Simulation summary

Pb2Cu3O2(NO3)2(SeO3)2 (Cmc2_1)
functional: r²SCAN+rVV10
vibrational entropy (50 K): 69 J/(mol K)
vibrational entropy (100 K): 191 J/(mol K)
vibrational entropy (200 K): 389 J/(mol K)
vibrational entropy (298 K): 540 J/(mol K)
vibrational entropy (600 K): 867 J/(mol K)
vibrational entropy (1000 K): 1138 J/(mol K)

V7Ir6 (R-3m)
functional: DFT-r2SCAN
energy above hull: 258 meV/atom
cohesive energy: 6.14 eV/atom
states at Fermi level: 0.71 per eV per atom
unenhanced Sommerfeld coefficient: 21.6 mJ/(mol K²)
density: 13.29 g/cm³
formation energy with spin-orbit coupling: -0.348 eV/atom